Computed values

CaRuO3 (I4/mcm) by GGA-PBEsol (remark: doubtful) → volume of the unit cell (Z = 4) 225.8 Å³, volume per atom 11.29 Å³